compound; space group; system; lab value; functional; remark; result
BaCrAsO6; P312; at 300 K; -; r2SCAN+U; -; "a-axis lattice thermal conductivity of a single 100 nm grain 4.5 W/mK; b-axis lattice thermal conductivity of a single 100 nm grain 4.5 W/mK; c-axis κph within one 100 nm crystallite 2.0 W/mK"
V₆ScGe₆; P6/mmm; -; -; r2SCAN meta-GGA; -; "minimum V–Ge interatomic distance 2.58 Å; minimum Sc–Ge interatomic distance 2.76 Å"
scandium oxide; R3̄c; temperature: 300; Sc2O3 (cubic, Ia-3): thermal conductivity = 18 W/(m K); HSE06 hybrid DFT; -; "largest eigenvalue of the κl tensor at 300 K (HSE06 + BTE) 15.81 W/mK; directionally averaged lattice thermal conductivity κL of the isotopically pure crystal at 300 K from the HSE06 phonon BTE 15.79 W/mK; four-phonon scattering fraction for heat-carrying phonons at 300 K (BTE, HSE06) 3.5 %; HSE06 BTE mean free path Λ50 at 50% thermal conductivity accumulation at 300 K 49.9 nm; lattice thermal conductivity along the a axis at 300 K from the Boltzmann transport equation with HSE06 15.77 W/mK; BTE-calculated LTC along the b axis at 300 K using HSE06 15.77 W/mK"
Pd₃Co₃Fe(010) slab; Imm2; 5.3 Å thick film; -; HSE06 hybrid DFT; doubtful: the run may have ended in a false, metastable or unconverged electronic or spin state; vacuum work function 4.36 eV
GaYLa₂N; P4/mmm; -; -; r2SCAN meta-GGA; -; "⟨V_Bader⟩(La) 24.5 Å^3; ⟨V_Bader⟩(Y) 19.0 Å^3; ⟨V_Bader⟩(Ga) 39.8 Å^3; ⟨V_Bader⟩(N) 15.0 Å^3"
Sr₃UO₁₄Te₄; C2/c; -; -; r2SCAN meta-GGA; -; "⟨V_Bader⟩(Sr) 17.0 Å^3; ⟨V_Bader⟩(U) 14.9 Å^3; ⟨V_Bader⟩(Te) 21.6 Å^3; ⟨V_Bader⟩(O) 16.7 Å^3"
AlGa₄N₂As₃; R3m; -; -; r2SCAN meta-GGA; -; "a-axis lattice constant 3.671 Å; lattice parameter c 45.54 Å; ρ 5.235 g cm⁻³; mean NN distance 2.170 Å; min. As–1NN distance 2.340 Å; longest As bond length in the first coordination shell 2.444 Å"
PdTi₂N; P6₃/mmc; v_Ti×, pure-element reservoirs, 32-atom supercell; -; DFT (PBEsol); -; E_form 3.26 eV
Ni₄MgCa₂As₃; P4̄m2; -; -; r2SCAN meta-GGA; -; "reflectivity at 450 nm 37 %; reflectivity at 550 nm 48 %; reflectivity at 633 nm 55 %; reflectivity at 650 nm 56 %"
Ga₄Pr₃LaO₁₂; Pm; -; -; r2SCAN meta-GGA; -; atomic volume 11.7 Å3/atom
Cu2VO3(PO4); Cm; -; -; r2SCAN meta-GGA; -; atomic volume 12.0 Å3/atom
In₂Pd₃Mg₂; R3̄m; -; -; r2SCAN meta-GGA; -; "G 40.3 GPa; E 106 GPa; lateral contraction ratio ν 0.32; ρ 7.66 g cm⁻³; bulk modulus of elasticity 94.1 GPa; A^U 0.09"